First-principles data

r2SCAN+rVV10 run on NiRuTe4 [P21/c] finished: unit cell volume (Z = 2) = 268.2 Å³
PET-OMat-S (machine-learned potential) run on Al1 As2 Co2 Cu2 Ga1 [Pm, monoclinic] finished: volume of the conventional unit cell = 112.2 Å³, number of atoms in the cell = 8
DFT-r2SCAN run on Al3 Ni12 Ti1 [P4/mmm, tetragonal] finished: conventional cell volume = 177.0 Å³, number of formula units Z = 1
DFT-r2SCAN run on F6 Lu1 Na1 Rb2 [C2/m, monoclinic] finished: cell volume = 335.8 Å³, number of atoms in the cell = 20, volume per atom = 16.79 Å³
DFT-PBE run on Y3ScO6 [R3] finished: volume of the unit cell (hexagonal axes, 30 atoms) = 416.8 Å³
PET-MAD-S 1.6 (machine-learned potential) run on Al6 Cu2 Pt3 Ru1 [I4mm, tetragonal] finished: unit cell volume = 330.6 Å³, number of formula units Z = 2
DFT-r2SCAN run on Ga12 Gd4 Pd1 [Im3̄m, cubic] finished: unit cell volume = 639.9 Å³, number of atoms in the cell = 34, volume per atom = 18.82 Å³
DFT-r2SCAN run on Pd1 Ru2 Zr3 [P4/mmm, tetragonal] finished: unit cell volume (Z = 1) = 106.5 Å³
SevenNet-l3i5 (machine-learned potential) run on Mg14ZnSb [P-6m2] finished: unit cell volume = 358.3 Å³, number of atoms in the cell = 16, volume per atom = 22.40 Å³
MACE-MPA-0 (machine-learned potential) run on Mg3 O4 Zn1 [R3̄m, rhombohedral] finished: volume of the unit cell (hexagonal axes) = 234.6 Å³, number of formula units Z = 3, volume per atom = 9.775 Å³
DFT-r2SCAN run on Rh5 Si1 Zn4 [P4/mmm, tetragonal] finished: unit-cell volume = 131.2 Å³, number of atoms in the cell = 10
r2SCAN+rVV10 run on Sn1 Te4 Zr1 [Cmc2₁, orthorhombic] finished: unit cell volume (24 atoms) = 767.8 Å³
DFT-r2SCAN run on S2 Sc1 [C2/m, monoclinic] finished: conventional cell volume (12 atoms) = 236.1 Å³
DFT-PBE run on BPO4 [Cc] finished: cell volume = 269.3 Å³, number of atoms in the cell = 24
PET-OMat-S (machine-learned potential) run on CrFe2Si3 [Cmmm] finished: volume of the conventional unit cell = 159.8 Å³, number of formula units Z = 2
DFT-r2SCAN run on La3Pt2AgIn3 [P-62m] finished: unit cell volume = 221.0 Å³, number of atoms in the cell = 9